Computed values

Crystal & Symmetry & Theory & Remark & Result \\
\hline
AgLi24Nb7O32 & R3m, No. 160 & DFT-r2SCAN & - & unit-cell volume (hexagonal axes) 1776 Å³; number of formula units Z 3 \\
Ti6Ga2P & P-62m & DFT-r2SCAN & - & unit cell volume (Z = 1) 143.0 Å³; volume per atom 15.89 Å³ \\
CoNiSi & F-43m, No. 216 & DFT-r2SCAN & - & unit-cell volume 152.5 Å³; number of formula units Z 4 \\
Ag2AuBr6Pd & P1, No. 1 & r2SCAN+rVV10 & - & unit-cell volume 267.5 Å³; number of formula units Z 1; volume per atom 26.75 Å³ \\
AsNSr2Zn & P21/m, No. 11 & DFT-HSE06 & - & unit cell volume (10 atoms) 228.0 Å³; volume per atom 22.80 Å³ \\
3C-carborundum & - & GFN1-xTB (tight binding) & - & unit-cell volume (Z = 4) 90.16 Å³; volume per atom 11.27 Å³ \\
spinel trinickel tetrasulfide & - & PET-OMATPES (a learned potential that was trained on r2SCAN), at its own relaxed structure and not DFT's & - & conventional cell volume (Z = 8) 828.8 Å³ \\
Te6Tl2Zn5 & Pm, No. 6 & r2SCAN+rVV10 & - & volume of the conventional unit cell 381.6 Å³; number of atoms in the cell 13 \\
InTa3 & Fm-3m, No. 225 & DFT-r2SCAN & - & unit-cell volume (Z = 4) 297.6 Å³ \\
AlO32W8Y7 & Fmm2, No. 42 & r2SCAN+U & - & conventional cell volume (192 atoms) 2385 Å³ \\
FeNb3Ta2 & Cm, No. 8 & HSE12s & doubtful & volume of the unit cell (12 atoms) 210.2 Å³ \\
Mo3N4Ta & C2/m, No. 12 & DFT-PBEsol & - & volume of the unit cell (Z = 2) 160.2 Å³; volume per atom 10.01 Å³ \\
B4VZr & P6/mmm, No. 191 & PET-MAD-S 1.6 (machine-learned potential) & - & volume of the unit cell (Z = 1) 54.12 Å³ \\
Ni2GeO4 & Fd-3m & vdW-DF2 & - & cell volume 618.0 Å³; number of formula units Z 8 \\
tetragonal zinc difluoride & - & DFT-PBEsol & - & unit cell volume (6 atoms) 69.96 Å³ \\
ordered SrMg0.2Zn0.8 & P4/mmm, No. 123 & DFT-r2SCAN & - & volume of the conventional unit cell 306.8 Å³; number of atoms in the cell 10; volume per atom 30.68 Å³ \\
O8Si3Ti & P-4, No. 81 & SevenNet-l3i5+D3(BJ) (machine-learned potential) & - & cell volume 200.4 Å³; number of formula units Z 1 \\
SrGaSnH & P3m1 & PBE+D3(BJ) & - & conventional cell volume (Z = 1) 87.02 Å³; volume per atom 21.75 Å³ \\
ordered Ge0.25Si0.75O2 & Cmmm, No. 65 & MACE-MPA-0 (machine-learned potential) & - & unit cell volume (24 atoms) 203.7 Å³ \\
Ag2Al8GaLuS16 & I-4m2, No. 119 & DFT-HSE06 & - & unit-cell volume 1262 Å³; number of atoms in the cell 56 \\
Cu3MgO4 & Pm-3m, No. 221 & MACE-MPA-0 (machine-learned potential) & - & unit cell volume 76.09 Å³; number of atoms in the cell 8; volume per atom 9.511 Å³ \\
copper indium ditelluride (CuInTe2) & Cm, No. 8 & DFT-HSE06 & - & volume of the unit cell (Z = 2) 244.8 Å³ \\
cubic antiperovskite Mg3NSb & - & DFT-r2SCAN & - & cell volume 81.76 Å³; number of atoms in the cell 5 \\
Ga2In6N & Fm-3m, No. 225 & DFT-r2SCAN & - & unit cell volume 813.7 Å³; number of formula units Z 4 \\